Compound	Space group	Method	Result
Ga2B5As2Sb5	#160	PBEsol	unit cell volume (hexagonal axes) 807.5 Å³; number of atoms in the cell 42
Hf2Ta5N7	#12	PET-OMAD-S (machine-learned potential)	unit cell volume 299.7 Å³; number of atoms in the cell 28
As2SeSBr2	#6	rev-vdW-DF2	unit cell volume 155.3 Å³; number of formula units Z 1; volume per atom 25.89 Å³
Na2TaVS4	#174	MS0	unit cell volume 409.1 Å³; number of atoms in the cell 24